DFT results

Formula; Space group; Case; Method; Remark; Result
ordered CdTe0.5S0.5; I-42d; electron carriers; r2SCAN + spin-orbit coupling; -; "thermopower at 600 K for a doping level of 1e+18 cm⁻³ -314 uV/K; thermopower at 600 K for a doping level of 1e+19 cm⁻³ -140 uV/K; thermopower at 600 K for a doping level of 1e+20 cm⁻³ -44 uV/K"
cubic Rb2Te; -; electron carriers; HSE06 + spin-orbit coupling; -; "thermopower at 600 K for a doping level of 1e+18 cm⁻³ -434 uV/K; thermopower at 600 K for a doping level of 1e+19 cm⁻³ -241 uV/K; thermopower at 600 K for a doping level of 1e+20 cm⁻³ -85 uV/K"
Pd3Cs2Se4; Fmmm; electron carriers; HSE06 + spin-orbit coupling; -; "thermopower at 600 K for a doping level of 1e+18 cm⁻³ -707 uV/K; thermopower at 600 K for a doping level of 1e+19 cm⁻³ -509 uV/K; thermopower at 600 K for a doping level of 1e+20 cm⁻³ -312 uV/K; thermopower at 600 K for a doping level of 1e+21 cm⁻³ -122 uV/K"
Zn(NH3)CO3; Pna21; p-type carriers; HSE06 + spin-orbit coupling; The holes are so heavy that they may hop rather than move in bands, which the calculation assumes; "thermopower at 600 K for a doping level of 1e+18 cm⁻³ 791 uV/K; thermopower at 600 K for a doping level of 1e+19 cm⁻³ 592 uV/K; thermopower at 600 K for a doping level of 1e+20 cm⁻³ 395 uV/K; thermopower at 600 K for a doping level of 1e+21 cm⁻³ 202 uV/K"
BaBe2(BO3)2; Fddd; holes; r2SCAN + spin-orbit coupling; -; "thermopower at 600 K for a doping level of 1e+18 cm⁻³ 767 uV/K; thermopower at 600 K for a doping level of 1e+19 cm⁻³ 569 uV/K; thermopower at 600 K for a doping level of 1e+20 cm⁻³ 372 uV/K; thermopower at 600 K for a doping level of 1e+21 cm⁻³ 187 uV/K"
MgGa2Se4; I-4; holes; HSE06 + spin-orbit coupling; -; "thermopower at 600 K for a doping level of 1e+18 cm⁻³ 667 uV/K; thermopower at 600 K for a doping level of 1e+19 cm⁻³ 469 uV/K; thermopower at 600 K for a doping level of 1e+20 cm⁻³ 276 uV/K; thermopower at 600 K for a doping level of 1e+21 cm⁻³ 115 uV/K"
TiBaO3; C2221; p-type carriers; HSE06 + spin-orbit coupling; -; "thermopower at 600 K for a doping level of 1e+18 cm⁻³ 738 uV/K; thermopower at 600 K for a doping level of 1e+19 cm⁻³ 540 uV/K; thermopower at 600 K for a doping level of 1e+20 cm⁻³ 346 uV/K; thermopower at 600 K for a doping level of 1e+21 cm⁻³ 182 uV/K"
K2NiF4-type Rb2MgF4; I4/mmm; electrons; r2SCAN + spin-orbit coupling; -; "thermopower at 600 K for a doping level of 1e+18 cm⁻³ -498 uV/K; thermopower at 600 K for a doping level of 1e+19 cm⁻³ -302 uV/K; thermopower at 600 K for a doping level of 1e+20 cm⁻³ -127 uV/K"